{"formula": "NaMnSiO₄", "sg": "Pnma", "xc": "r²SCAN+U+rVV10", "volume of the unit cell (Z = 4) [Å³]": 295.1}
{"formula": "NbAgAu", "sg": "P6₃/mmc", "xc": "PBEsol", "conventional cell volume (6 atoms) [Å³]": 100.3}